| Crystal | Symmetry | System | Method | Coefficient of the T-linear term in the electronic heat capacity [mJ/(mol K²)] |
|---|---|---|---|---|
| cubic CrIr3 | Pm-3m, cubic | (111) facet, film thickness 6.5 Å | PBEsol+DMFT | 12.120 |
| rhombohedral Ag2Ni3As | R-3m, rhombohedral | - | PBEsol+DMFT | 18.624 |